A dilute Cu impurity in SrSn$_3$ (space group R$\bar{3}$m) was studied in r²SCAN (remark: it replaces Sn; with a chemical potential of 0.0 eV for the replaced atom), where its solution energy referenced to the solute's elemental chemical potential equals 0.65 eV.
A dilute Al impurity in Sc$_5$S$_6$ (space group C2/m) was studied in r²SCAN (remark: it replaces Sc; with a chemical potential of -2.12 eV for the replaced atom), where its solution energy referenced to the solute's elemental chemical potential equals 1.02 eV.
A dilute Ir solute in NaLuPd6O8 (space group Pm-3) was studied in r²SCAN (remark: it replaces Pd; with a chemical potential of -0.17 eV for the replaced atom), where its solution energy referenced to the solute's elemental chemical potential equals 0.57 eV.
A dilute Ti impurity in Mn$_2$Ge (space group P6$_3$/mmc) was studied in r²SCAN (remark: it replaces Mn; with a chemical potential of -0.09 eV for the replaced atom), where its solution energy referenced to the solute's elemental chemical potential equals -0.89 eV.
A dilute Rh impurity in ZrCuGe$_2$ (space group P4/nmm) was studied in r²SCAN (remark: it replaces Cu; with a chemical potential of -0.12 eV for the replaced atom), where its solution energy referenced to the solute's elemental chemical potential equals -0.48 eV.
Within r²SCAN, a dilute Ga impurity in 3R-calcium disilicide (space group R$\bar{3}$m) (remark: it replaces Si; with a chemical potential of -0.07 eV for the replaced atom) is found to have a solution energy referenced to the solute's elemental chemical potential of -0.11 eV.
Within r2SCAN+rVV10, a dilute Co impurity in platinum ditelluride (space group P$\bar{3}$m1) (remark: it replaces Pt; with a chemical potential of -1.28 eV for the replaced atom) is found to have a solution energy referenced to the solute's elemental chemical potential of -0.66 eV.
Within r²SCAN, dilute O incorporated on the C sublattice (OC) in Ta$_3$GaC$_2$ (space group P6$_3$/mmc) (remark: with a chemical potential of -0.97 eV for the replaced atom) is found to have a solution energy referenced to the solute's elemental chemical potential of -2.13 eV.
Within r²SCAN, a dilute Si solute in ScAg2Al (space group Fm-3m) (remark: it replaces Ag; with a chemical potential of -0.07 eV for the replaced atom) is found to have a solution energy referenced to the solute's elemental chemical potential of 0.09 eV.
Within r²SCAN, a dilute Zn solute in SmRhSn (space group P-62m) (remark: it replaces Sn; with a chemical potential of -1.19 eV for the replaced atom) is found to have a solution energy referenced to the solute's elemental chemical potential of -0.41 eV.
A dilute B solute on Si's site in ZrPdCuSi2 (space group I-4m2) was studied in r²SCAN (remark: with a chemical potential of -0.35 eV for the replaced atom), where its solution energy referenced to the solute's elemental chemical potential equals 0.57 eV.
Within r2SCAN+rVV10, a dilute Rh impurity in rhombohedral graphite (carbon) (space group R$\bar{3}$m) (remark: it replaces C) is found to have a solution energy referenced to the solute's elemental chemical potential of 5.06 eV, a dissolution enthalpy under solute-saturated conditions of 5.06 eV, a ΔV on adding the solute of 5.7 Å³ per solute atom and a vacancy–solute binding energy at the most strongly binding neighbor site of 6.13 eV.